## yttrium gallium sulfide (Y$_5$GaS$_9$) (P$\bar{1}$, No. 2)
r²SCAN+rVV10 results
electron DOS effective mass: 1.3 m_0
conduction band effective density of states N$_c$ at 300 K: 3.6e+19 per cm³
ΔE to next CB: 0.08 eV
effective mass of a hole (m*$_h$): 1.5 m_0
DOS effective mass m*$_{DOS}$ (holes): 1.7 m_0
N$_v$ at 300 K: 5.6e+19 per cm³

## Lu$_2$SnAt$_2$ (R$\bar{3}$m, No. 166)
r²SCAN+rVV10 results
electron DOS effective mass: 2.2 m_0
conduction band effective density of states N$_c$ at 300 K: 8.3e+19 per cm³
ΔE to next CB: 1.80 eV
effective mass of a hole (m*$_h$): 0.61 m_0
DOS effective mass m*$_{DOS}$ (holes): 1.4 m_0
N$_v$ at 300 K: 4e+19 per cm³

## Sr2PbPuO6 (P21/c)
r2SCAN results
electron DOS effective mass: 10 m_0
conduction band effective density of states N$_c$ at 300 K: 8.5e+20 per cm³
splitting between the lowest CB and the next like-spin CB: 0.00 eV
effective mass of a hole (m*$_h$): 13 m_0
DOS effective mass m*$_{DOS}$ (holes): 9.5 m_0
N$_v$ at 300 K: 7.3e+20 per cm³

## rubidium copper platinum chloride (RbCuPtCl$_6$) (P312, No. 149)
r²SCAN+rVV10 results
electron DOS effective mass: 10 m_0
conduction band effective density of states N$_c$ at 300 K: 8.1e+20 per cm³
ΔE to next CB: 0.06 eV
DOS effective mass m*$_{DOS}$ (holes): 43 m_0
N$_v$ at 300 K: 7.1e+21 per cm³
energy separation ΔE to the next valence band: 0.00 eV

## sodium manganese uranium nitride (Na$_2$MnUN$_4$) (P2/m, No. 10)
r2SCAN results
electron DOS effective mass: 7.3 m_0
conduction band effective density of states N$_c$ at 300 K: 5e+20 per cm³
splitting between the lowest CB and the next like-spin CB: 0.36 eV
effective mass of a hole (m*$_h$): 1.4 m_0
DOS effective mass m*$_{DOS}$ (holes): 1.7 m_0
N$_v$ at 300 K: 5.4e+19 per cm³

## Bi2MnF12 (P1)
r²SCAN+U results
electron DOS effective mass: 3.8 m_0
conduction band effective density of states N$_c$ at 300 K: 1.9e+20 per cm³
splitting between the lowest CB and the next like-spin CB: 1.14 eV
energy offset to the CBM of the other spin channel: 0.23 eV
effective mass of a hole (m*$_h$): 15 m_0
DOS effective mass m*$_{DOS}$ (holes): 13 m_0

## NiCrO$_4$·H$_2$O (C2/c, No. 15)
r²SCAN+U results
electron DOS effective mass: 4.5 m_0
conduction band effective density of states N$_c$ at 300 K: 2.4e+20 per cm³
splitting between the lowest CB and the next like-spin CB: 0.17 eV
effective mass of a hole (m*$_h$): 3.0 m_0
DOS effective mass m*$_{DOS}$ (holes): 5.3 m_0
N$_v$ at 300 K: 3e+20 per cm³

## lithium zirconium iridium germanide (LiZrIrGe) (F$\bar{4}$3m, No. 216)
r2SCAN results
electron DOS effective mass: 1.8 m_0
conduction band effective density of states N$_c$ at 300 K: 5.8e+19 per cm³
ΔE to next CB: 0.17 eV
effective mass of a hole (m*$_h$): 0.73 m_0
DOS effective mass m*$_{DOS}$ (holes): 3.0 m_0
N$_v$ at 300 K: 1.3e+20 per cm³

## calcium palladium fluoride (Ca$_2$PdF$_6$) (Cmce, No. 64)
r2SCAN results
electron DOS effective mass: 35 m_0
conduction band effective density of states N$_c$ at 300 K: 5.2e+21 per cm³
ΔE to next CB: 0.00 eV
DOS effective mass m*$_{DOS}$ (holes): 39 m_0
N$_v$ at 300 K: 6.2e+21 per cm³
energy separation ΔE to the next valence band: 0.00 eV

## lithium bismuth niobium oxide (LiBi$_4$Nb$_3$O$_{14}$) (C2/c, No. 15)
r2SCAN results
electron DOS effective mass: 4.6 m_0
conduction band effective density of states N$_c$ at 300 K: 2.4e+20 per cm³
ΔE to next CB: 0.00 eV
effective mass of a hole (m*$_h$): 2.1 m_0
DOS effective mass m*$_{DOS}$ (holes): 2.9 m_0
N$_v$ at 300 K: 1.3e+20 per cm³

## C$_2$H$_{18}$F$_6$N$_8$O$_2$Si (P$\bar{1}$, No. 2)
r²SCAN+rVV10 results
electron DOS effective mass: 0.82 m_0
conduction band effective density of states N$_c$ at 300 K: 1.9e+19 per cm³
ΔE to next CB: 0.30 eV
effective mass of a hole (m*$_h$): 6.3 m_0
DOS effective mass m*$_{DOS}$ (holes): 7.7 m_0
N$_v$ at 300 K: 5.4e+20 per cm³

## RbLiTlBi intermetallic (R3m, No. 160)
r²SCAN+rVV10 results
electron DOS effective mass: 0.91 m_0
conduction band effective density of states N$_c$ at 300 K: 2.2e+19 per cm³
ΔE to next CB: 1.54 eV
effective mass of a hole (m*$_h$): 0.43 m_0
DOS effective mass m*$_{DOS}$ (holes): 1.4 m_0
N$_v$ at 300 K: 4e+19 per cm³

## Rb2ZnGeS4 (Fddd)
r²SCAN+rVV10 results
electron DOS effective mass: 0.80 m_0
conduction band effective density of states N$_c$ at 300 K: 1.8e+19 per cm³
ΔE to next CB: 0.32 eV
effective mass of a hole (m*$_h$): 3.0 m_0
DOS effective mass m*$_{DOS}$ (holes): 6.2 m_0
N$_v$ at 300 K: 3.8e+20 per cm³

## gamma-trizinc diphosphate (P2$_1$/c, No. 14)
r2SCAN results
electron DOS effective mass: 0.44 m_0
conduction band effective density of states N$_c$ at 300 K: 7.4e+18 per cm³
ΔE to next CB: 2.15 eV
effective mass of a hole (m*$_h$): 2.8 m_0
DOS effective mass m*$_{DOS}$ (holes): 3.3 m_0
N$_v$ at 300 K: 1.5e+20 per cm³

## cesium cobalt selenide (Cs$_7$Co$_4$Se$_8$) (C2/c, No. 15)
r²SCAN+rVV10 results
electron DOS effective mass: 14 m_0
conduction band effective density of states N$_c$ at 300 K: 1.3e+21 per cm³
splitting between the lowest CB and the next like-spin CB: 0.00 eV
effective mass of a hole (m*$_h$): 47 m_0
DOS effective mass m*$_{DOS}$ (holes): 8.5 m_0
N$_v$ at 300 K: 6.2e+20 per cm³

## KNb3O6(TeO3)2 (Pbcm)
r2SCAN results
electron DOS effective mass: 3.9 m_0
conduction band effective density of states N$_c$ at 300 K: 1.9e+20 per cm³
ΔE to next CB: 0.00 eV
effective mass of a hole (m*$_h$): 5.1 m_0
DOS effective mass m*$_{DOS}$ (holes): 8.2 m_0
N$_v$ at 300 K: 5.8e+20 per cm³

## germanous oxide (I4/m, No. 87)
r²SCAN+rVV10 results
electron DOS effective mass: 3.3 m_0
conduction band effective density of states N$_c$ at 300 K: 1.5e+20 per cm³
ΔE to next CB: 0.51 eV
effective mass of a hole (m*$_h$): 1.0 m_0
DOS effective mass m*$_{DOS}$ (holes): 1.7 m_0
N$_v$ at 300 K: 5.5e+19 per cm³

## CaSn$_2$GeTe$_4$ (P2/m, No. 10)
r²SCAN+rVV10 results
electron DOS effective mass: 0.61 m_0
conduction band effective density of states N$_c$ at 300 K: 1.2e+19 per cm³
ΔE to next CB: 0.00 eV
effective mass of a hole (m*$_h$): 0.36 m_0
DOS effective mass m*$_{DOS}$ (holes): 0.34 m_0
N$_v$ at 300 K: 4.9e+18 per cm³

## gallium orthovanadate (I$\bar{4}$, No. 82)
r2SCAN results
electron DOS effective mass: 2.2 m_0
conduction band effective density of states N$_c$ at 300 K: 7.9e+19 per cm³
ΔE to next CB: 0.38 eV
effective mass of a hole (m*$_h$): 9.2 m_0
DOS effective mass m*$_{DOS}$ (holes): 18 m_0
N$_v$ at 300 K: 2e+21 per cm³

## francium lithium phosphide (FrLi$_2$P) (Pmmn, No. 59)
r²SCAN+rVV10 results
electron DOS effective mass: 0.23 m_0
conduction band effective density of states N$_c$ at 300 K: 2.8e+18 per cm³
ΔE to next CB: 0.66 eV
effective mass of a hole (m*$_h$): 0.72 m_0
DOS effective mass m*$_{DOS}$ (holes): 1.9 m_0
N$_v$ at 300 K: 6.4e+19 per cm³

## cesium copper scandium telluride (CsCu$_2$Sc$_3$Te$_6$) (C2/m, No. 12)
r²SCAN+rVV10 results
electron DOS effective mass: 1.4 m_0
conduction band effective density of states N$_c$ at 300 K: 4.4e+19 per cm³
ΔE to next CB: 0.44 eV
effective mass of a hole (m*$_h$): 0.27 m_0
DOS effective mass m*$_{DOS}$ (holes): 0.36 m_0
N$_v$ at 300 K: 5.5e+18 per cm³

## Hf$_2$ON$_2$ (P2/c, No. 13)
r2SCAN results
electron DOS effective mass: 4.5 m_0
conduction band effective density of states N$_c$ at 300 K: 2.4e+20 per cm³
ΔE to next CB: 0.06 eV
effective mass of a hole (m*$_h$): 1.2 m_0
DOS effective mass m*$_{DOS}$ (holes): 2.8 m_0
N$_v$ at 300 K: 1.2e+20 per cm³

## K$_2$Na$_2$Gd$_4$Nb$_2$O$_{13}$ (C2/c, No. 15)
r2SCAN results
electron DOS effective mass: 14 m_0
conduction band effective density of states N$_c$ at 300 K: 1.3e+21 per cm³
splitting between the lowest CB and the next like-spin CB: 0.00 eV
effective mass of a hole (m*$_h$): 3.6 m_0
DOS effective mass m*$_{DOS}$ (holes): 4.7 m_0
N$_v$ at 300 K: 2.5e+20 per cm³

## perovskite YRuO$_3$
r2SCAN results
electron DOS effective mass: 5.5 m_0
conduction band effective density of states N$_c$ at 300 K: 3.2e+20 per cm³
splitting between the lowest CB and the next like-spin CB: 0.00 eV
effective mass of a hole (m*$_h$): 2.2 m_0
DOS effective mass m*$_{DOS}$ (holes): 6.6 m_0
N$_v$ at 300 K: 4.2e+20 per cm³

## thallium tetrafluoroaluminate (C2/c, No. 15)
r2SCAN results
electron DOS effective mass: 2.6 m_0
conduction band effective density of states N$_c$ at 300 K: 1e+20 per cm³
ΔE to next CB: 0.00 eV
effective mass of a hole (m*$_h$): 3.3 m_0
DOS effective mass m*$_{DOS}$ (holes): 10 m_0
N$_v$ at 300 K: 8.2e+20 per cm³

## ThZrGe$_2$O$_8$ (I$\bar{4}$m2, No. 119)
r2SCAN results
electron DOS effective mass: 0.53 m_0
conduction band effective density of states N$_c$ at 300 K: 9.7e+18 per cm³
ΔE to next CB: 0.44 eV
effective mass of a hole (m*$_h$): 1.1 m_0
DOS effective mass m*$_{DOS}$ (holes): 6.4 m_0
N$_v$ at 300 K: 4e+20 per cm³

## hafnium iron palladium antimonide (Hf$_2$FePdSb$_2$) (I$\bar{4}$2d, No. 122)
r2SCAN results
electron DOS effective mass: 1.6 m_0
conduction band effective density of states N$_c$ at 300 K: 5e+19 per cm³
ΔE to next CB: 0.00 eV
effective mass of a hole (m*$_h$): 1.7 m_0
DOS effective mass m*$_{DOS}$ (holes): 5.2 m_0
N$_v$ at 300 K: 2.9e+20 per cm³

## Hg7P6Br4 (P21/c)
r2SCAN results
electron DOS effective mass: 0.81 m_0
conduction band effective density of states N$_c$ at 300 K: 1.8e+19 per cm³
ΔE to next CB: 0.16 eV
effective mass of a hole (m*$_h$): 0.67 m_0
DOS effective mass m*$_{DOS}$ (holes): 0.64 m_0
N$_v$ at 300 K: 1.3e+19 per cm³

## NaZnAsS3 (P21/m)
r²SCAN+rVV10 results
electron DOS effective mass: 0.87 m_0
conduction band effective density of states N$_c$ at 300 K: 2e+19 per cm³
ΔE to next CB: 0.79 eV
effective mass of a hole (m*$_h$): 1.1 m_0
DOS effective mass m*$_{DOS}$ (holes): 2.9 m_0
N$_v$ at 300 K: 1.3e+20 per cm³

## thallium cobalt protactinium oxide (TlCo$_2$PaO$_6$) (Cmcm, No. 63)
r²SCAN+U results
electron DOS effective mass: 23 m_0
conduction band effective density of states N$_c$ at 300 K: 2.7e+21 per cm³
splitting between the lowest CB and the next like-spin CB: 0.00 eV
effective mass of a hole (m*$_h$): 7.1 m_0
DOS effective mass m*$_{DOS}$ (holes): 9.6 m_0
N$_v$ at 300 K: 7.5e+20 per cm³

## C$_{10}$H$_{13}$ClN$_2$O$_3$S (P2$_1$, No. 4)
r²SCAN+rVV10 results
electron DOS effective mass: 5.3 m_0
conduction band effective density of states N$_c$ at 300 K: 3e+20 per cm³
ΔE to next CB: 0.00 eV
effective mass of a hole (m*$_h$): 5.1 m_0
DOS effective mass m*$_{DOS}$ (holes): 6.2 m_0
N$_v$ at 300 K: 3.9e+20 per cm³

## AmP$_3$O$_9$ (C222$_1$, No. 20)
r2SCAN results
electron DOS effective mass: 18 m_0
conduction band effective density of states N$_c$ at 300 K: 1.9e+21 per cm³
splitting between the lowest CB and the next like-spin CB: 2.51 eV
effective mass of a hole (m*$_h$): 49 m_0
DOS effective mass m*$_{DOS}$ (holes): 15 m_0
N$_v$ at 300 K: 1.5e+21 per cm³